Computed values

| crystal | space group | functional | remark | total moment μ_tot [μB per formula unit] |
|---|---|---|---|---|
| monoclinic Ca3FeCu2O6 | C2/m | LDA+SOC | another spin order may be lower | 3.35 |
| tetragonal Co3Fe | P4/mmm | DFT-PBEsol | not the ground state | 3.95 |